Formula  Space group  Method  e-ph coupling constant  Electronic MFP λe (T = 300 K) [nm]
WNbRuNi  Pmmm  DFT (r2SCAN)  0.559  5.654